Simulation summary

Calculations on PbGe2Br6 (C2/m) with r²SCAN+rVV10 yield a volume of the conventional unit cell of 564.4 Å³ and a number of formula units Z of 2.
With DFT-PBEsol, we obtain for In$_{2}$PSb (Cm) a volume of the conventional unit cell (16 atoms) of 474.7 Å³.
With r²SCAN+rVV10, we obtain for Cs2La3Ga5Si4 (C2/m) a volume of the conventional unit cell (56 atoms) of 1806 Å³ and a volume per atom of 32.25 Å³.
Calculations on MgZr$_{4}$Ag (P4/mmm) with DFT (LDA) yield a volume of the conventional unit cell of 123.8 Å³ and a number of atoms in the cell of 6.